DFT results

HSE06 hybrid DFT predicts that Si on Al's site next to Zr on Al's site in wurtzite AlN (P63mc) (remark: shallow levels aren't counted) has a highest stable charge state of 2 e.